Simulation summary

r²SCAN+rVV10 predicts that Ca$_6$In$_2$NS (Fm$\bar{3}$m) has a field gradient Vzz (S) of 0.142 ×10²¹ V/m², a field gradient's asymmetry (S) of 0.00, a quadrupole coupling size (S) of 0.238 MHz and a highest NQR line (S) of 0.119 MHz.
r²SCAN+rVV10 gives YPSe$_2$S$_2$ (P$\bar{1}$) a field gradient Vzz (Y) of -3.72 ×10²¹ V/m², a field gradient's asymmetry (Y) of 0.78, a field gradient Vzz (P) of -1.79 ×10²¹ V/m² and a field gradient's asymmetry (P) of 0.35.
r2SCAN meta-GGA gives Na$_2$PbP$_4$O$_{12}$ (P4/nbm) a field gradient Vzz (P) of -8.08 ×10²¹ V/m² and a field gradient's asymmetry (P) of 0.59.
r2SCAN meta-GGA gives Mg$_2$Pt$_2$In (C2/c) a field gradient Vzz (Mg) of 1.39 ×10²¹ V/m², a field gradient's asymmetry (Mg) of 0.65, a quadrupole coupling size (Mg) of 6.71 MHz, a highest NQR line (Mg) of 1.88 MHz, a field gradient Vzz (In) of -16.9 ×10²¹ V/m² and a field gradient's asymmetry (In) of 0.06.